Computed values

Formula, Symmetry, Functional, Electronic permittivity by r2SCAN, lab value
GaN (gallium(III) nitride), -, r²SCAN, 5.43, "electronic permittivity 5.35 (hexagonal, 298 K)"
BiSbO3, P41, r²SCAN, 5.90, -
NaLiZn₃O₄, No. 8, r²SCAN, 3.72, -
Dy2NCl3, Pbcn, r²SCAN, 4.09, -
zinc blende ZnPo, -, r²SCAN, 13.00, -
CsRbMgGeTe₄, No. 82, r²SCAN, 5.62, -
Ba2Hf7O16, R-3, r²SCAN, 4.36, -
Mg₂Al₂Se₃S₂, No. 164, r²SCAN, 5.07, -